Calculated properties

CaPt2ZnGe [P4/nmm] by r²SCAN-L -> cell volume (Z = 2) 188.1 Å³
Cs2HgSe [Fm-3m] by WC -> cell volume (16 atoms) 603.5 Å³
KRhHfS3 [P2_1/m, no. 11] by r2SCAN -> cell volume 268.7 Å³, number of atoms in the cell 12
Ti2Ni5Pd [C222, no. 21] by LDA -> cell volume (Z = 2) 185.3 Å³